Computed values

Ruddlesden-Popper Ba2ZrO4 [I4/mmm], Al on Zr's site, in the growth that favours it most by r²SCAN with HSE06 band edges (remark: further charges may be stable) → formation energy at the VBM for charge state 0 1.38 eV, formation energy at the VBM for charge state -1 2.48 eV
Ce3CmV4O16 [C222] by r²SCAN+U → V/N 14.7 Å³/atom
HgSbP(01-13) slab [P3m1] by r²SCAN+rVV10 (remark: perhaps lowered by a distortion) → surface energy per unit area 0.40 J/m2
W4O4(PO4)5 [Cc] by r²SCAN+U → convex hull distance ΔE_hull 7 meV per atom, volumetric mass density 4.44 g/cm3
ZnAgCu [I4mm] by DFT (PBEsol) → lowest zone-centre optic mode frequency (negative when imaginary) 128.4 1/cm
MgZnGa6 [P4/mmm] by r2SCAN meta-GGA → V/N 18.6 Å³/atom
Mg2Ni [I4/mcm] by r2SCAN meta-GGA → PDOS(EF) of nickel 3d orbitals per eV per atom of Ni 0.31
GaMo4Te4Se4 [F-43m] by r2SCAN meta-GGA → Ga 4s orbital occupancy per atom 1.1, barycentre of the filled part of the Ga 4s band referenced to the valence band edge Ev -7.52 eV, Ga 4p orbital occupancy per atom 2.0, Mo 4d orbital occupancy per atom 5.2, barycentre of the filled part of the Mo 4d band referenced to the valence band edge Ev -2.29 eV, Te 5s orbital occupancy per atom 1.7
MnTiO3 [Cmcm], evaluated at temperature T = 300 K by r²SCAN+U → median mean free path of heat carriers 39 nm, κ-weighted median phonon speed 4.1 km s⁻¹, median relaxation time of heat-carrying phonons 10 ps
C8HCsN4O2 [P-1] by r²SCAN with spin–orbit coupling → S (undoped, highest-σ direction, 900 K) 969 uV/K, intrinsic Seebeck coefficient along the second most conductive axis at 900 K -110 uV/K, Seebeck coeff. (intrinsic, 3rd most conductive direction, 900 K) 742 uV/K
Hf2GaC(11-20) slab [R-3m], 8.1 Å thick by DFT (PBEsol) → computed band gap 0.00 eV
beta-Na2CuP2O7 by r²SCAN+U → first-neighbor distance r(P–O) 1.50 angstrom, first-neighbor distance r(Cu–O) 1.91 angstrom, first-neighbor distance r(Na–O) 2.30 angstrom
Cr4GeC2As [P-6m2], (11-20) surface, 7.3 Å film by TM → DOS near EF (about ±0.2 eV) 0.754 states/eV per atom, DOS spin polarization near EF 20.33 %, largest single-site spin moment (m_max) 2.029 Bohr magnetons
Zn3Ga2Se6 [R3], evaluated at temperature T = 300 K by r2SCAN meta-GGA → force from third-order IFCs as % of that from second-order IFCs at classical thermal displacements 19, percentage contribution of four-phonon processes to the scattering of heat-carrying phonons 8, off-diagonal contribution to lattice thermal conductivity in percent 2
Y2Be2SiO7 [P-421m] by r2SCAN meta-GGA → Y 4d orbital occupancy per atom 1.1, barycentre of the filled part of the Y 4d band referenced to the valence band edge Ev -2.21 eV, Si 3p orbital occupancy per atom 0.9, barycentre of the filled part of the Si 3p band referenced to the valence band edge Ev -4.37 eV, O 2p orbital occupancy per atom 5.0, barycentre of the filled part of the O 2p band referenced to the valence band edge Ev -2.15 eV
TaIr [P21/m] by r2SCAN meta-GGA → plasma frequency 5.38 eV, rms electron group velocity at EF 5.62 ×10⁵ m/s, electrical resistivity times electron MFP 10.1 ×10⁻¹⁶ Ω m², ħω_p,min 4.06 eV, maximum plasma energy ħω_p 6.53 eV, electrical resistivity times electron mean free path (ρ·λ) for transport along the best axis 6.40 ×10⁻¹⁶ Ω m²
In2Ga4PAs5 [Pmm2] by r2SCAN meta-GGA → electron band mass 0.05 mₑ
CaLaScCu6 [P6/mmm] by PBEsol+U → DOS near EF (about ±0.4 eV) 0.616 states/eV per atom
CoRu3Pd4Si4 [I-42m] by r²SCAN+rVV10 → V/N 14.0 Å³/atom
Ag2MgSnS4 [I-4] by r2SCAN meta-GGA → Pugh's ductility index (B/G) 3.84, longitudinal speed of sound 4.25 km s⁻¹, transverse sound velocity 1.87 km s⁻¹, average elastic wave velocity vm 2.11 km s⁻¹, ΘD 218 K, lower limit of lattice thermal conductivity 0.54 W m-1 K-1
Mg3BiAs2P [Cm] by r²SCAN+rVV10 → volumetric mass density 4.93 g/cm3, formation energy ΔEcp relative to the most competing phases 47 meV per atom, cohesive energy (E_coh) 3.06 eV per atom
Fd-3m NdMg2(100)/P-4m2 AlInAs2(100) [zincblende (110)] stack by r²SCAN+rVV10 (remark: this method failed a lab check: work of separation) → work of interfacial separation 2.19 J/m2
KSnAs [P6_3mc], evaluated at temperature T = 300 K by r²SCAN+rVV10 → median mean free path of heat carriers 28 nm, κ-weighted median phonon speed 1.8 km s⁻¹, median relaxation time of heat-carrying phonons 16 ps
BaSrCo4P8 [P4/mmm] by DFT-LDA → DOS near EF (about ±0.4 eV) 0.583 states/eV per atom
Y2NiCoO6 [R-3] by r²SCAN+U → mean Bader atomic volume of yttrium 12.2 Å^3, mean Bader atomic volume of nickel 7.8 Å^3, mean Bader atomic volume of cobalt 6.5 Å^3, mean Bader atomic volume of oxygen 11.2 Å^3
Re2PCl13 [P2_1/m] by r²SCAN+rVV10 → electron band mass 17.00 mₑ
B2 ScAg by WC → DOS near EF (about ±0.4 eV) 0.997 states/eV per atom
K3Bi5Cu2S10 [Pnnm] by HSE06 hybrid DFT → computed direct band gap 1.58 eV, computed band gap with SOC 1.12 eV, computed direct band gap with SOC 1.12 eV
SiS2 [P2_1/c], S_Si by HSE06 hybrid DFT (remark: further charges may be stable) → transition level ε(2+/1+) measured from the VBM 1.05 eV, transition level ε(2+/1+) measured down from the CBM 3.03 eV, transition level ε(1+/0) measured from the VBM 1.12 eV, transition level ε(1+/0) measured down from the CBM 2.96 eV, transition level ε(0/2-) measured from the VBM 2.61 eV, transition level ε(0/2-) measured down from the CBM 1.47 eV
GeSi4C5 [Imm2] by r2SCAN meta-GGA → volumetric mass density 3.83 g/cm3, formation energy ΔEcp relative to the most competing phases 78 meV per atom, cohesive energy (E_coh) 6.22 eV per atom
Cs2HgF4 [I4/mmm] by r2SCAN meta-GGA → dE_g/dP -81.4 meV/GPa, computed dE_g/d ln V 2.74 eV, computed dE_g^dir/d ln V -0.69 eV, B 33.7 GPa
Pd2Pt3Cu3 [C2/m] by r2SCAN meta-GGA → ε2^inter(0.5 eV) 115, ε2^inter(0.75 eV) 92, ε2^inter(1 eV) 62, ε2^inter(1.25 eV) 44, ε2^inter(1.5 eV) 33, ε2^inter(2 eV) 22